DFT (r2SCAN) gives orthorhombic silver zinc silicide Ag14ZnSi (Amm2) an electrons per atom (filled shells, Ag 4d) of 9.9, a band centre from the Fermi level (filled shells, Ag 4d) of -4.85 eV, an electrons per atom (filled shells, Zn 3d) of 10, a band centre from the Fermi level (filled shells, Zn 3d) of -7.71 eV, an electrons per atom (filled shells, Si 3p) of 3.3 and a band centre from the Fermi level (filled shells, Si 3p) of -3.49 eV.

DFT (r2SCAN) gives rhombohedral Ag6TeF12 (R-3) an electrons per atom (filled shells, F 2p) of 5.6 and a band centre from the Fermi level (filled shells, F 2p) of -4.44 eV.

DFT (r2SCAN) predicts that hexagonal niobium iron arsenide Nb6FeAs2 (P-62m) has an electrons per atom (filled shells, Nb 4d) of 4.3, a band centre from the Fermi level (filled shells, Nb 4d) of -2.60 eV, an electrons per atom (filled shells, Fe 3d) of 6.8, a band centre from the Fermi level (filled shells, Fe 3d) of -2.44 eV, an electrons per atom (filled shells, As 4s) of 1.4 and a band centre from the Fermi level (filled shells, As 4s) of -12.66 eV.

DFT (r2SCAN) gives melilite-type Ba2CuGe2O7 an electrons per atom (filled shells, Ge 4p) of 1.0, a band centre from the valence band top (filled shells, Ge 4p) of -4.46 eV, an electrons per atom (filled shells, O 2p) of 5.2 and a band centre from the valence band top (filled shells, O 2p) of -2.85 eV.

r²SCAN+rVV10 gives C12H9Cl2N3O4 (P-1) an electrons per atom (filled shells, N 2p) of 3.9, a band centre from the valence band top (filled shells, N 2p) of -5.05 eV, an electrons per atom (filled shells, Cl 3p) of 5.0 and a band centre from the valence band top (filled shells, Cl 3p) of -3.23 eV.

r²SCAN+rVV10 predicts that monoclinic C12H18O4 (Cc) has an electrons per atom (filled shells, C 2p) of 2.8, a band centre from the valence band top (filled shells, C 2p) of -4.86 eV, an electrons per atom (filled shells, H 1s) of 0.7, a band centre from the valence band top (filled shells, H 1s) of -5.15 eV, an electrons per atom (filled shells, O 2p) of 4.6 and a band centre from the valence band top (filled shells, O 2p) of -3.86 eV.

r²SCAN+rVV10 gives CsZnSbTe3 (Cmcm) an electrons per atom (filled shells, Cs 5p) of 6.0, a band centre from the Fermi level (filled shells, Cs 5p) of -8.90 eV, an electrons per atom (filled shells, Zn 3d) of 10, a band centre from the Fermi level (filled shells, Zn 3d) of -7.07 eV, an electrons per atom (filled shells, Sb 5s) of 1.9 and a band centre from the Fermi level (filled shells, Sb 5s) of -8.79 eV.

r²SCAN+rVV10 gives Na3LiI4 (Cmmm) an electrons per atom (filled shells, I 5p) of 5.7 and a band centre from the valence band top (filled shells, I 5p) of -1.07 eV.

r²SCAN+rVV10 predicts that tetragonal Tl2AgPSe4 (I-4) has an electrons per atom (filled shells, Tl 6s) of 1.9, a band centre from the valence band top (filled shells, Tl 6s) of -4.79 eV, an electrons per atom (filled shells, Tl 6p) of 1.0, an electrons per atom (filled shells, Ag 4d) of 9.8, a band centre from the valence band top (filled shells, Ag 4d) of -3.84 eV and an electrons per atom (filled shells, P 3p) of 3.0.

DFT (r2SCAN) gives hexagonal scandium platinum gallium germanide Sc3PtGa3Ge2 (P-62m) an electrons per atom (filled shells, Sc 3d) of 1.9, a band centre from the Fermi level (filled shells, Sc 3d) of -2.53 eV, an electrons per atom (filled shells, Pt 5d) of 8.9, a band centre from the Fermi level (filled shells, Pt 5d) of -4.69 eV, an electrons per atom (filled shells, Ga 4s) of 1.1 and a band centre from the Fermi level (filled shells, Ga 4s) of -7.80 eV.

DFT (r2SCAN) predicts that tetragonal MnCoAl5 intermetallic (P4/mmm) has an electrons per atom (filled shells, Mn 3d) of 5.8, a band centre from the Fermi level (filled shells, Mn 3d) of -3.06 eV, an electrons per atom (filled shells, Co 3d) of 8.2, a band centre from the Fermi level (filled shells, Co 3d) of -1.99 eV, an electrons per atom (filled shells, Al 3p) of 2.3 and a band centre from the Fermi level (filled shells, Al 3p) of -4.14 eV.

r²SCAN+rVV10 gives LiPb2InI6 (R3) an electrons per atom (filled shells, Pb 6s) of 2.0, a band centre from the valence band top (filled shells, Pb 6s) of -7.70 eV, an electrons per atom (filled shells, Pb 6p) of 1.6, an electrons per atom (filled shells, In 5s) of 2.0, a band centre from the valence band top (filled shells, In 5s) of -2.72 eV and an electrons per atom (filled shells, In 5p) of 1.0.

r²SCAN+U predicts that NiTi3Sn2(PO4)6 (R3) has an electrons per atom (filled shells, Ni 3d) of 8.2, a band centre from the valence band top (filled shells, Ni 3d) of -1.96 eV, an electrons per atom (filled shells, Ti 3d) of 1.9, a band centre from the valence band top (filled shells, Ti 3d) of -4.17 eV, an electrons per atom (filled shells, Sn 5s) of 1.8 and a band centre from the valence band top (filled shells, Sn 5s) of -2.85 eV.

DFT (r2SCAN) gives ThTcAl (Pnma) an electrons per atom (filled shells, Al 3p) of 1.9 and a band centre from the Fermi level (filled shells, Al 3p) of -2.35 eV.

DFT (r2SCAN) predicts that orthorhombic Mg5In2Ga2 intermetallic (Cmce) has an electrons per atom (filled shells, Ga 4p) of 3.3 and a band centre from the Fermi level (filled shells, Ga 4p) of -2.69 eV.

DFT (r2SCAN) gives SnBF4 (P21/c) an electrons per atom (filled shells, Sn 5s) of 1.7, a band centre from the Fermi level (filled shells, Sn 5s) of -6.13 eV, an electrons per atom (filled shells, Sn 5p) of 1.5, a band centre from the Fermi level (filled shells, Sn 5p) of -2.94 eV, an electrons per atom (filled shells, B 2p) of 0.8 and a band centre from the Fermi level (filled shells, B 2p) of -8.47 eV.

DFT (r2SCAN) predicts that cubic Sc6Ru7Al16 intermetallic (Fm-3m) has an electrons per atom (filled shells, Sc 3d) of 1.8, a band centre from the Fermi level (filled shells, Sc 3d) of -1.75 eV, an electrons per atom (filled shells, Ru 4d) of 7.7, a band centre from the Fermi level (filled shells, Ru 4d) of -2.39 eV, an electrons per atom (filled shells, Al 3p) of 2.2 and a band centre from the Fermi level (filled shells, Al 3p) of -3.45 eV.

r²SCAN+rVV10 gives monoclinic C18H14FNO4 (P21) an electrons per atom (filled shells, C 2p) of 2.7, a band centre from the valence band top (filled shells, C 2p) of -5.51 eV, an electrons per atom (filled shells, H 1s) of 0.7, a band centre from the valence band top (filled shells, H 1s) of -5.98 eV, an electrons per atom (filled shells, O 2p) of 4.4 and a band centre from the valence band top (filled shells, O 2p) of -4.57 eV.

r²SCAN+U gives monoclinic K2MnP2O7 (P21/c) an electrons per atom (filled shells, K 3p) of 6.0, a band centre from the valence band top (filled shells, K 3p) of -12.14 eV, an electrons per atom (filled shells, Mn 3d) of 5.1, a band centre from the valence band top (filled shells, Mn 3d) of -1.61 eV, an electrons per atom (filled shells, P 3p) of 1.1 and a band centre from the valence band top (filled shells, P 3p) of -5.78 eV.

r²SCAN+U predicts that triclinic vanadium tungsten oxide V5W3O20 (P1) has an electrons per atom (filled shells, V 3d) of 2.9, a band centre from the valence band top (filled shells, V 3d) of -4.00 eV, an electrons per atom (filled shells, W 5d) of 3.0, a band centre from the valence band top (filled shells, W 5d) of -5.84 eV, an electrons per atom (filled shells, O 2p) of 4.8 and a band centre from the valence band top (filled shells, O 2p) of -4.07 eV.

r²SCAN+rVV10 predicts that RbK2Sn2Cl7 (Imm2) has an electrons per atom (filled shells, Rb 4p) of 6.0, a band centre from the valence band top (filled shells, Rb 4p) of -10.57 eV, an electrons per atom (filled shells, K 3p) of 6.0, a band centre from the valence band top (filled shells, K 3p) of -12.88 eV, an electrons per atom (filled shells, Sn 5s) of 1.9 and a band centre from the valence band top (filled shells, Sn 5s) of -5.04 eV.

r²SCAN+U gives triclinic molybdenum oxide Mo4O11 (P1) an electrons per atom (filled shells, Mo 4d) of 3.4, a band centre from the valence band top (filled shells, Mo 4d) of -5.66 eV, an electrons per atom (filled shells, O 2p) of 4.7 and a band centre from the valence band top (filled shells, O 2p) of -4.42 eV.

r²SCAN+U predicts that monoclinic lanthanum bismuth manganese oxide LaBi3Mn8O20 (Pm) has an electrons per atom (filled shells, La 5d) of 1.1, a band centre from the valence band top (filled shells, La 5d) of -3.63 eV, an electrons per atom (filled shells, La 4f) of 0.2, a band centre from the valence band top (filled shells, La 4f) of -2.58 eV, an electrons per atom (filled shells, Bi 6s) of 1.8 and a band centre from the valence band top (filled shells, Bi 6s) of -8.19 eV.

r²SCAN+rVV10 gives monoclinic cesium lead protactinium selenide Cs3Pb2PaSe6 (C2/m) an electrons per atom (filled shells, Cs 5p) of 6.0, a band centre from the valence band top (filled shells, Cs 5p) of -8.41 eV, an electrons per atom (filled shells, Pb 6s) of 1.9, a band centre from the valence band top (filled shells, Pb 6s) of -6.67 eV, an electrons per atom (filled shells, Pb 6p) of 1.6 and an electrons per atom (filled shells, Pa 6d) of 2.7.

DFT (r2SCAN) predicts that La3Au4Zn2 (Amm2) has an electrons per atom (filled shells, La 5d) of 2.4, a band centre from the Fermi level (filled shells, La 5d) of -2.57 eV, an electrons per atom (filled shells, La 4f) of 0.2, a band centre from the Fermi level (filled shells, La 4f) of -2.17 eV, an electrons per atom (filled shells, Au 5d) of 9.6 and a band centre from the Fermi level (filled shells, Au 5d) of -5.02 eV.

DFT (r2SCAN) predicts that Ta2O5 (Pmmn) has an electrons per atom (filled shells, Ta 5d) of 2.3, a band centre from the valence band top (filled shells, Ta 5d) of -4.09 eV, an electrons per atom (filled shells, O 2p) of 4.9 and a band centre from the valence band top (filled shells, O 2p) of -2.78 eV.

DFT (r2SCAN) gives rhombohedral HfMo2Be9 intermetallic (R-3m) an electrons per atom (filled shells, Hf 5d) of 2.9, a band centre from the Fermi level (filled shells, Hf 5d) of -2.52 eV, an electrons per atom (filled shells, Mo 4d) of 5.0 and a band centre from the Fermi level (filled shells, Mo 4d) of -2.41 eV.

DFT (r2SCAN) gives tetragonal yttrium silver arsenide YAgAs2 (P4/nmm) an electrons per atom (filled shells, Y 4d) of 2.1, an electrons per atom (filled shells, Ag 4d) of 9.8, a band centre from the Fermi level (filled shells, Ag 4d) of -4.66 eV, an electrons per atom (filled shells, As 4s) of 1.6, a band centre from the Fermi level (filled shells, As 4s) of -10.66 eV and an electrons per atom (filled shells, As 4p) of 3.7.

r²SCAN+rVV10 gives In3Te (Imma) an electrons per atom (filled shells, In 5s) of 1.3, a band centre from the Fermi level (filled shells, In 5s) of -5.02 eV, an electrons per atom (filled shells, In 5p) of 1.7, an electrons per atom (filled shells, Te 5s) of 1.7, a band centre from the Fermi level (filled shells, Te 5s) of -11.60 eV and an electrons per atom (filled shells, Te 5p) of 4.2.

r²SCAN+rVV10 gives Cs2SiOS2 (P-1) an electrons per atom (filled shells, Cs 5p) of 6.0, a band centre from the valence band top (filled shells, Cs 5p) of -7.45 eV, an electrons per atom (filled shells, Si 3p) of 1.5, a band centre from the valence band top (filled shells, Si 3p) of -5.44 eV, an electrons per atom (filled shells, O 2p) of 5.1 and a band centre from the valence band top (filled shells, O 2p) of -4.06 eV.

DFT (r2SCAN) predicts that orthorhombic strontium lanthanum gallium germanide SrLaGaGe (Amm2) has an electrons per atom (filled shells, La 5d) of 2.1, a band centre from the Fermi level (filled shells, La 5d) of -1.77 eV, an electrons per atom (filled shells, La 4f) of 0.1, a band centre from the Fermi level (filled shells, La 4f) of -1.38 eV, an electrons per atom (filled shells, Ga 4s) of 1.3 and a band centre from the Fermi level (filled shells, Ga 4s) of -5.86 eV.

r²SCAN+rVV10 gives monoclinic C8H10BrN3O2 (Cc) an electrons per atom (filled shells, C 2p) of 2.5, a band centre from the valence band top (filled shells, C 2p) of -5.59 eV, an electrons per atom (filled shells, H 1s) of 0.6, a band centre from the valence band top (filled shells, H 1s) of -6.66 eV, an electrons per atom (filled shells, O 2p) of 4.7 and a band centre from the valence band top (filled shells, O 2p) of -3.01 eV.